Computed values

- AgBiCdO4 [P2/m], no spin: r2SCAN+rVV10 formation energy -0.83 eV per atom